First-principles data

WC predicts that orthorhombic FeB4 (Pnnm) (uniaxial strain ε = +2% along [010]) has a mean density of states in a window of roughly ±0.2 eV centred on E_F of 0.350 states/eV per atom.

DFT (LDA) gives cubic ZnPt2Sc (Fm-3m) a mean density of states in a window of roughly ±0.2 eV centred on E_F of 0.537 states/eV per atom and a ⟨v_F⟩ of 6.530 10⁵ m/s.

DFT-HSE06 gives Sr2CuO3 (Immm) (+2% biaxial strain in the (010) plane) a mean density of states in a window of roughly ±0.2 eV centred on E_F of 0.092 states/eV per atom, a ΔE vs. the undeformed cell of 6.635 meV/atom and an avg. in-plane stress (+ = tension) of 3.546 GPa.

optB88-vdW gives tetragonal Ag2Rh4HfSi (P4/mmm) a mean density of states in a window of roughly ±0.2 eV centred on E_F of 0.572 states/eV per atom.

r²SCAN+rVV10 gives rhombohedral Al2Mo5C2N (R-3m) (in the unit cell of Ti5Al2C2N) a mean density of states in a window of roughly ±0.2 eV centred on E_F of 0.748 states/eV per atom.

PBEsol+SOC predicts that LaCuMnGe2 (I-4m2) has a mean density of states in a window of roughly ±0.2 eV centred on E_F of 0.514 states/eV per atom, a largest single-site spin moment (m_max) of 3.142 μ_B and a largest magnitude of the atomic orbital moment μ_L of 0.012 μ_B.

DFT-PBEsol gives rhombohedral InAg3Au (R3m) a mean density of states in a window of roughly ±0.2 eV centred on E_F of 0.281 states/eV per atom.

DFT-HSE06 predicts that rhombohedral Ni4Mo (R-3m) (remark: doubtful: the cell isn't fully relaxed) has a mean density of states in a window of roughly ±0.2 eV centred on E_F of 0.528 states/eV per atom, a spin polarization near E_F of -23.55 % and a largest single-site spin moment (m_max) of 0.982 μ_B.

DFT (LDA) predicts that RhB (P63/mmc) has a mean density of states in a window of roughly ±0.2 eV centred on E_F of 0.128 states/eV per atom.

BLYP predicts that a monoclinic Zn2IrMg2(001) slab (C2/c) (13.2 Å thick layer) has a mean density of states in a window of roughly ±0.2 eV centred on E_F of 0.263 states/eV per atom.

DFT-r2SCAN predicts that hexagonal RuScGe (P-62m) has a mean density of states in a window of roughly ±0.2 eV centred on E_F of 0.273 states/eV per atom.

DFT-r2SCAN gives Cs2MgPbP2 (P-4m2) (on the lattice of Cs2MgCdP2) a mean density of states in a window of roughly ±0.2 eV centred on E_F of 0.166 states/eV per atom.

DFT-r2SCAN predicts that monoclinic AuAgPt2 (P2/m) (+2% (001) biaxial strain) has a mean density of states in a window of roughly ±0.2 eV centred on E_F of 0.505 states/eV per atom, a ⟨v_F⟩ of 5.960 10⁵ m/s and an avg. in-plane stress (+ = tension) of 5.524 GPa.

rVV10 predicts that monoclinic PtWS3Se (Cm) has a mean density of states in a window of roughly ±0.2 eV centred on E_F of 0.571 states/eV per atom, an isotropic shear modulus μ (Hill approximation) of 18.98 GPa, a Hill Young's modulus E_H of 49.74 GPa and a polycrystalline Poisson's ratio ν (Hill average) of 0.310.

DFT-r2SCAN predicts that tetragonal Sn2C (I-4m2) has a mean density of states in a window of roughly ±0.2 eV centred on E_F of 0.323 states/eV per atom.

DFT (LDA) predicts that cubic Zr3HfP4 (Pm-3m) has a mean density of states in a window of roughly ±0.2 eV centred on E_F of 0.402 states/eV per atom.

DFT-PBEsol predicts that L11 NiCu has a mean density of states in a window of roughly ±0.2 eV centred on E_F of 0.907 states/eV per atom, a ⟨v_F⟩ of 3.333 10⁵ m/s and a largest single-site spin moment (m_max) of 0.000 μ_B.

DFT-r2SCAN predicts that hexagonal Zn2BaSi (P63/mmc) has a mean density of states in a window of roughly ±0.2 eV centred on E_F of 0.529 states/eV per atom.

vdW-DF-cx gives cubic NiTa7 (Pm-3) a mean density of states in a window of roughly ±0.2 eV centred on E_F of 1.233 states/eV per atom.

DFT-PBEsol gives an orthorhombic Ag6Au2Sb(010) slab (Immm) (4.3 Å thick layer) a mean density of states in a window of roughly ±0.2 eV centred on E_F of 0.338 states/eV per atom.

DFT-HSE06 gives a hexagonal TlMg2(10-10) slab (P-62m) (21.1 Å thick layer) a mean density of states in a window of roughly ±0.2 eV centred on E_F of 0.298 states/eV per atom.

rev-vdW-DF2 gives a nanosheet of TaS2 a mean density of states in a window of roughly ±0.2 eV centred on E_F of 0.798 states/eV per atom.

DFT-HSE06 gives the (110) surface of CaY2Au2CuIn3 (Amm2) (7.1 Å film) (remark: doubtful) a mean density of states in a window of roughly ±0.2 eV centred on E_F of 0.425 states/eV per atom.

WC predicts that MoCuAl (I4mm) has a mean density of states in a window of roughly ±0.2 eV centred on E_F of 0.512 states/eV per atom and a ⟨v_F⟩ of 4.734 10⁵ m/s.

r²SCAN+rVV10 predicts that Hf2VMo2 (R-3m) has a mean density of states in a window of roughly ±0.2 eV centred on E_F of 1.028 states/eV per atom.

LAK gives tetragonal Pd4W (I4/mmm) (remark: doubtful) a mean density of states in a window of roughly ±0.2 eV centred on E_F of 0.843 states/eV per atom.

DFT-PBEsol predicts that AuAgCu2 (P4/mmm) has a mean density of states in a window of roughly ±0.2 eV centred on E_F of 0.263 states/eV per atom, a ⟨v_F⟩ of 8.702 10⁵ m/s, an isotropic shear modulus μ (Hill approximation) of 41.97 GPa, a Hill Young's modulus E_H of 115.5 GPa, a C11 of 204.9 GPa and a C12 of 120.3 GPa.

WC predicts that tetragonal AlNb2Hf (P4/mmm) has a mean density of states in a window of roughly ±0.2 eV centred on E_F of 0.961 states/eV per atom and a ⟨v_F⟩ of 3.128 10⁵ m/s.

DFT-HSE06 gives LaAuZn2 (R3m) a mean density of states in a window of roughly ±0.2 eV centred on E_F of 0.773 states/eV per atom and a ⟨v_F⟩ of 4.418 10⁵ m/s.

optB86b-vdW predicts that epsilon-Cu3Sn (Pmmn) (+1.6% biaxial strain in the (001) plane, other dimensions held) has a mean density of states in a window of roughly ±0.2 eV centred on E_F of 0.268 states/eV per atom.

DFT-HSE06 gives an omega-Ti(10-11) slab (11.4 Å thick layer) a mean density of states in a window of roughly ±0.2 eV centred on E_F of 0.745 states/eV per atom.

vdW-DF-cx predicts that hexagonal AuLuSi (P-6m2) (uniaxial strain ε = +1.5% along [0001]) has a mean density of states in a window of roughly ±0.2 eV centred on E_F of 0.302 states/eV per atom.